With r2SCAN meta-GGA, we obtain for LaAcCu₂Ge₂ (P3̄m1) an energy above the convex hull of 1 meV/atom, an atomization energy per atom of 4.54 eV atom⁻¹, a density of states at the Fermi energy of 0.21 per eV per atom, an unrenormalised electronic heat capacity coefficient of 2.94 mJ/(mol K²), a D_calc of 7.69 g/cm^3 and a SOC-corrected formation energy of -0.712 eV atom⁻¹.

Calculations on La3Ag4In4 (Immm) with r2SCAN meta-GGA yield an energy above the convex hull of 74 meV/atom, an atomization energy per atom of 3.41 eV atom⁻¹, a density of states at the Fermi energy of 0.67 per eV per atom, an unrenormalised electronic heat capacity coefficient of 17.3 mJ/(mol K²) and a D_calc of 7.80 g/cm^3.

With r2SCAN meta-GGA, we obtain for La₂IrS₅ (Pbam) an energy above the convex hull of 104 meV/atom, an atomization energy per atom of 5.38 eV atom⁻¹, a density of states at the Fermi energy of 0.41 per eV per atom, an unrenormalised electronic heat capacity coefficient of 7.76 mJ/(mol K²), a D_calc of 6.11 g/cm^3 and a SOC-corrected formation energy of -1.671 eV atom⁻¹.

Calculations on La₂IrPdAu (P4/nmm) with r2SCAN meta-GGA yield an energy above the convex hull of 79 meV/atom, an atomization energy per atom of 5.30 eV atom⁻¹, a density of states at the Fermi energy of 0.34 per eV per atom, an unrenormalised electronic heat capacity coefficient of 4.00 mJ/(mol K²), a D_calc of 10.59 g/cm^3 and a SOC-corrected formation energy of -0.774 eV atom⁻¹.